Computed values

When Ni₂SiP₃ (Pm, #6) is calculated with DFT (r2SCAN), the unit cell volume (Z = 1) is 82.74 Å³. We ran DFT (r2SCAN) on TiWRu₃Al₃ (Pmm2, #25) and found that its unit cell volume (Z = 1) is 115.7 Å³ and its volume per atom is 14.47 Å³. When Tc₂BH (P3̄m1, #164) is calculated with DFT (r2SCAN), the unit cell volume (4 atoms) is 37.28 Å³. We ran PET-OMAD-S (machine-learned potential) on PbHgS₂ (P3̄m1, #164) and found that its unit cell volume (4 atoms) is 92.72 Å³. When MgC₂O₄ (P2₁/c, #14) is calculated with hybrid DFT (HSE06), the unit cell volume is 145.2 Å³ and the number of atoms in the cell is 14. When SbTiO₃ (R3m, #160) is calculated with DFT (r2SCAN), the unit cell volume (hexagonal axes, Z = 3) is 205.4 Å³. When Cs2PbO3 (Cmcm) is calculated with r2SCAN+rVV10, the unit cell volume is 529.7 Å³ and the number of formula units Z is 4. When Hf₃SiC (Pm3̄m, #221) is calculated with OFR2, the unit cell volume is 84.21 Å³ and the number of formula units Z is 1. When GdPt₂ (Fd3̄m, #227) is calculated with r2SCAN+D4, the unit cell volume is 448.3 Å³ and the number of formula units Z is 8. When Sr₂Ni₄Ga₃Sn (P4̄m2, #115) is calculated with DFT (r2SCAN), the unit cell volume is 183.5 Å³ and the number of atoms in the cell is 10. When Cd₂PbSSeTe (I4mm, #107) is calculated with PET-MAD-S 1.6 (machine-learned potential), the unit cell volume is 314.3 Å³, the number of formula units Z is 2 and the volume per atom is 26.19 Å³. We ran MACE-MPA-0 (machine-learned potential) on Ti₆Al₂O (Fm3̄m, #225) and found that its unit cell volume is 549.0 Å³ and its number of atoms in the cell is 36. We ran r2SCAN+rVV10 on MgIn₃SnP₅ (Cm, #8) and found that its unit cell volume is 504.8 Å³ and its number of atoms in the cell is 20. When TaMo₂ (Fmmm, #69) is calculated with DFT (r2SCAN), the unit cell volume is 196.7 Å³ and the number of atoms in the cell is 12. When Mg₃Cu₈Ga (R3m, #160) is calculated with DFT (r2SCAN), the unit cell volume (hexagonal axes, Z = 3) is 493.9 Å³. When LiGaGeSe4 (I-4) is calculated with r2SCAN+rVV10, the unit cell volume (14 atoms) is 339.5 Å³.